First-principles data

## Li₂CoSiO₄ [Pna2₁]
r2SCAN+U, with HSE06's ε∞ results
maximum thickness-extensional electromechanical coupling k_t²: 7.7 %
maximum longitudinal piezoelectric voltage coefficient: 118.0 mV m/N
largest ratio of the squared effective piezoelectric coefficient e31,f to the absolute permittivity: 8.1 GPa
largest squared coupling factor of the thickness-shear mode: 9.1 %